Simulation summary

KAgMnBr6 (No. 149)
functional: r²SCAN+U+rVV10
m* of holes parallel to the (001) plane: 5.3 m_0